DFT results

Task: estimate the DFT-r2SCAN result for BaIn6Sn (P4/mmm).
Answer: permittivity at 633 nm (ε1) -4.0 and permittivity at 633 nm (ε2) 28

Task: estimate the DFT-r2SCAN result for Al7As7InP (Cm).
Answer: volume 23.2 Å³ per atom

Task: estimate the DFT-HSE06 result for an Au-for-Sn substitution in LiNbO3-type O3SnZn (R3c) (1 out of 8) (remark: doubtful: the run may have ended in a false, metastable or unconverged electronic or spin state).
Answer: substitution energy 7.49 eV

Q: What does DFT-HSE06 give for BiVO4 (I41/a) (on the lattice of YVO4)?
A: The lowest optical phonon at the zone centre (negative if imaginary) is 90.00 cm⁻¹.